{"formula": "ZrIBr", "sg": "R3m", "xc": "r2SCAN+D4", "magnetization M [μB/atom]": 0.0}
{"formula": "GaCoFe8", "sg": "P4/m, tetragonal", "xc": "r2SCAN meta-GGA", "largest local moment [Bohr magnetons]": 2.82, "spontaneous magnetization [T]": 2.24, "magnitude of the spin polarization at the Fermi level [%]": 28, "energy change from FM to the most stable non-FM ordering [meV per magnetic atom]": 156}
{"formula": "SnGeS2", "sg": "Pmn21", "xc": "HSE06 hybrid DFT", "computed smallest direct band-gap energy Eg,dir [eV]": 1.80}
{"formula": "ZnHg2Se2Cl2", "sg": "I212121, orthorhombic", "xc": "DFT (PBE)", "computed bandgap energy [eV]": 2.1}
{"formula": "InGaAsSb", "sg": "P4mm", "xc": "DFT (PBEsol)", "mean atomic volume [Å³ per atom]": 25}
{"formula": "MoTaAs2I2", "sg": "Cm, monoclinic", "case": "isolated sheet, 2 layers", "xc": "PBE+D3(BJ)", "cleavage energy [J m⁻²]": 0.9}
{"formula": "TiZrP2Cl2", "sg": "Pmm2, orthorhombic", "case": "isolated sheet, 1 layer", "xc": "PBE+D3(BJ)", "cleavage energy [J m⁻²]": 0.3}
{"formula": "WMoS3Te", "sg": "Pmn21", "case": "sheet, 1 layer", "xc": "PBE+D3(BJ)", "cleavage energy [J m⁻²]": 0.6}
{"formula": "PaIr2P2", "sg": "P-3m1", "xc": "r2SCAN meta-GGA", "ΔEf [eV per atom]": -1.0}
{"formula": "Ag4O3", "sg": "I41/amd, tetragonal", "case": "no spin", "xc": "r2SCAN meta-GGA", "mean atomic volume [Å³ per atom]": 16}
{"formula": "orthorhombic HfSrO3", "sg": "Pnma, orthorhombic", "xc": "r2SCAN meta-GGA", "remark": "without LO-TO splitting", "highest-frequency Γ mode without LO–TO splitting [cm⁻¹]": 813}
{"formula": "CsSbO2", "sg": "C2/c, monoclinic", "xc": "r2SCAN meta-GGA", "mean atomic volume [Å³ per atom]": 24}
{"formula": "ZnAlPSe", "sg": "Pmn21", "xc": "r2SCAN meta-GGA", "ΔEf [eV per atom]": -0.8}
{"formula": "WTiK2O6", "sg": "R3m, rhombohedral", "xc": "r2SCAN with spin-orbit coupling", "valence-band-edge spin splitting calculated with r²SCAN [meV]": 0.000, "r2SCAN-calculated Rashba SOC parameter α of the VB edge [eV Å]": 0.02, "r²SCAN spin-splitting energy ΔE at the CBM [meV]": 54, "αR (CBM, r2SCAN) [eV Å]": 0.14, "valley splitting energy at the top of the valence band with the r2SCAN meta-GGA [meV]": 0.000}
{"formula": "(010) ordered NiSi0.5Ge0.5 surface", "sg": "Pmc21, orthorhombic", "case": "17.3 Å film", "xc": "RPBE", "work function φ [eV]": 4.2}
{"formula": "ReO3", "sg": "Pm-3m, cubic", "expt.": "ReO3 (cubic, Pm-3m): formation enthalpy = -611 kJ/mol, or -1.58 eV/atom (298 K)", "xc": "r2SCAN meta-GGA", "ΔEf [eV per atom]": -1.8}